Calculated properties

Q: What does PET-OMAD-S (machine-learned potential) give for the (010) TiW2NbO8 surface [Cmm2, #35] (10.3-Å-thick slab)?
A: The surface energy per unit area is 1.35 J/m².

Task: estimate the r2SCAN with spin–orbit coupling result for conduction electrons in CsNa3P4O12·4H2O [Imm2, #44].
Answer: Seebeck coefficient (1e+18 cm⁻³ doping, 600 K) -504 μV K⁻¹, Seebeck coefficient (1e+19 cm⁻³ doping, 600 K) -308 μV K⁻¹ and Seebeck coefficient (1e+20 cm⁻³ doping, 600 K) -131 μV K⁻¹

Q: What does a dielectric-dependent hybrid with spin–orbit coupling give for SrHfO3/CaZrO3 on LaAl0.25Sc0.75O3(001) (remark: this method failed a lab check: barrier for electrons)?
A: The band offset CBM(CaZrO3) − CBM(SrHfO3) is -0.112 eV.

Q: What does r2SCAN-L give for RhN2 [Pnnm, #58] (uniaxially strained by +1.6% along [010], zero transverse strain)?
A: The mean density of states in a window of roughly ±0.2 eV centred on E_F is 0.546 states/eV per atom.

Task: estimate the r2SCAN result for KGaPH [P3m1] (at 600 K).
Answer: frequency ω at which the normalized cumulative κ_L of 100 nm grains reaches 50% 73 cm^-1 and frequency ω at which the normalized cumulative κ_L of 100 nm grains reaches 90% 139 cm^-1

Q: What does r2SCAN+SOC give for the (110) Ca2ScPd3 surface [P4/mmm, #123] (9.5-Å-thick slab)?
A: The theoretical band-gap energy is 0.00 eV.

Task: estimate the r2SCAN result for MnNi2Ga2 [P-3m1].
Answer: interband ε_2 at 3 eV 14 and interband ε_2 at 5 eV 8.2

Q: What does HSE06 give for the (100) YIrPtSi2 surface [P4/nmm, #129] (8.2-Å-thick slab)?
A: The mean density of states in a window of roughly ±0.2 eV centred on E_F is 0.415 states/eV per atom.

Task: estimate the r2SCAN+U and HSE06 result for CaMnTeO6 [P312, #149] (remark: signs depend on the cell's orientation).
Answer: piezoelectric matrix element d14 (strain-charge form) -1.1 pC/N and piezoelectric matrix element d22 (strain-charge form) -1.8 pC/N

Task: estimate the PET-OMat-S (machine-learned potential) result for Zr2TiNi4Si4 [Imm2, #44].
Answer: heat of formation -0.85 eV/atom

Q: What does LDA give for OsOCl2 [Immm, #71]?
A: The mean density of states in a window of roughly ±0.4 eV centred on E_F is 0.206 states/eV per atom.

Q: What does PBEsol give for SrYMg4Co2 [Amm2, #38]?
A: The theoretical band-gap energy is 0.00 eV.

Q: What does r2SCAN+rVV10 give for melt-quenched amorphous C:H (58 at.% C and 42 at.% H, density 1.477 g/cm³) (remark: a learned potential made the glass; this method failed its lab check; its conductivities tend to be low)?
A: The κ_AF(100 K) is 0.281 W/(m·K), the κ_AF(150 K) is 0.403 W/(m·K), the κ_AF(200 K) is 0.507 W/(m·K), the κ_AF(250 K) is 0.595 W/(m·K), the κ_AF(400 K) is 0.779 W/(m·K) and the κ_AF(500 K) is 0.856 W/(m·K).

Task: estimate the r2SCAN+rVV10 result for RbCuHfTe2S [Cmcm, #63].
Answer: theoretical E_g^dir 0.17 eV and theoretical SOC-corrected band gap 0.11 eV

Task: estimate the PBEsol result for In7P2As2Sb3 [R3m, #160] (uniaxially strained by +2.4% along [0001], zero transverse strain) (remark: without LO-TO splitting).
Answer: ω_max(Γ) 285 cm^-1

Task: estimate the HSE06 result for Bi3O2F5 [Pnma, #62].
Answer: theoretical E_g^dir 4.72 eV, theoretical SOC-corrected band gap 4.21 eV and theoretical direct band gap with SOC 4.29 eV